tetragonal Zn₂HgCaS₄ (I4̄2m)
functional: r2SCAN
r2SCAN phonon thermal conductivity in the a direction at 300 K from Boltzmann transport theory: 1.88 W m-1 K-1
b-axis κ_l at T = 300 K obtained by solving the BTE with the r²SCAN functional: 1.88 W m-1 K-1
phonon thermal conductivity along the c axis at 300 K from r2SCAN Boltzmann transport calculations: 1.28 W m-1 K-1
thermal-conductivity-weighted median phonon mean free path at 300 K from r2SCAN BTE calculations: 8.9 nm
directionally averaged lattice thermal conductivity κ_l at 300 K for a monoisotopic composition (Peierls–Boltzmann equation, r2SCAN): 1.70 W m-1 K-1
4ph scattering rate Γ_4ph normalised by the total rate for heat-carrying modes at 300 K (BTE with r2SCAN force constants): 20.9 %

CdZn2S3 (Cc)
functional: r2SCAN
r2SCAN phonon thermal conductivity in the a direction at 300 K from Boltzmann transport theory: 11.11 W m-1 K-1
b-axis κ_l at T = 300 K obtained by solving the BTE with the r²SCAN functional: 9.73 W m-1 K-1
phonon thermal conductivity along the c axis at 300 K from r2SCAN Boltzmann transport calculations: 10.71 W m-1 K-1
thermal-conductivity-weighted median phonon mean free path at 300 K from r2SCAN BTE calculations: 230.2 nm
directionally averaged lattice thermal conductivity κ_l at 300 K for a monoisotopic composition (Peierls–Boltzmann equation, r2SCAN): 10.79 W m-1 K-1
4ph scattering rate Γ_4ph normalised by the total rate for heat-carrying modes at 300 K (BTE with r2SCAN force constants): 17.0 %